With r²SCAN, we obtain for YTiO₃ (space group #221) a unit cell volume of 57.67 Å³ and a number of formula units Z of 1.
Calculations on ordered Si₀.₅Ge₀.₅O₂ (space group #8) with GGA-PBEsol yield a unit cell volume (24 atoms) of 394.6 Å³ and a volume per atom of 16.44 Å³.
With rSCAN, we obtain for B1 ZrC a volume of the conventional unit cell (Z = 4) of 104.1 Å³.
With r²SCAN, we obtain for ordered Ca₂Sn₀.₅Ge₀.₅ (space group #11) a conventional cell volume (12 atoms) of 358.9 Å³ and a volume per atom of 29.91 Å³.
With OFR2, we obtain for Ni₂AuSn₂ (space group #156) a conventional cell volume of 83.47 Å³ and a number of formula units Z of 1.
Calculations on DyNi₄In₆ (space group #187) with r²SCAN yield a volume of the conventional unit cell (11 atoms) of 201.3 Å³ and a volume per atom of 18.30 Å³.
Calculations on YSc₃Sb₄ (space group #166) with PET-OMAD-S (machine-learned potential) yield a unit cell volume (hexagonal axes) of 610.8 Å³, a number of atoms in the cell of 24 and a volume per atom of 25.45 Å³.
With GGA-PBEsol, we obtain for TiSn₂SiO₈ (space group #156) a volume of the conventional unit cell of 291.9 Å³ and a number of atoms in the cell of 12.